First-principles data

compound & space group & system & theory & remark & result & experiment \\
\hline
ZrCl$_{4}$ (zirconium tetrachloride) & Pca2$_{1}$ & - & r²SCAN+rVV10 & - & m$_{e}$*[100] 2.9 m0; electron effective mass along the b axis 4.9 m0; conduction-band effective mass along c 15 m0 & - \\
ScTi$_{2}$Nb & P4/mmm & - & r²SCAN & - & ratio of absorption cross-section to particle volume for a small sphere suspended in water at wavelengths of 400 to 700 nm 15 μm²/μm³; ratio of absorption cross-section to particle volume for a small sphere suspended in water at wavelengths of 700 to 1350 nm 5.5 μm²/μm³ & - \\
CePdIn$_{4}$ & Cmcm & - & r²SCAN & - & largest local spin moment inside an integration sphere 1.05 μ_B & - \\
Sc$_{3}$Sb$_{2}$Se & Immm & -3.6% uniaxial deformation along [100] & HSE06 & - & average volume per atom 23.2 A^3/atom & - \\
Te (tellurium) & R$\bar{3}$ & - & r²SCAN and r²SCAN+rVV10 & - & ε$_{s}$ 51.8 & Te (trigonal, P3121): static permittivity = 39.5 \\
Sr$_{2}$Pb$_{2}$CuFeO$_{6}$ & Pnc2 & - & r²SCAN+U & - & E$_{hull}$ 5 meV per atom; ρ 7.17 g/cm^3; E$_{form}$ (SOC) -1.903 eV per atom & - \\
Nb$_{3}$K$_{2}$RbO$_{9}$ & P3m1, trigonal & - & r²SCAN & doubtful & hole eff. mass (directional harmonic avg.) 1.706 m0 & - \\
MgMnGe & P4/nmm & (101) surface, ending in Mg over Mn & r²SCAN & - & surface energy per unit area 1.05 J/m² & - \\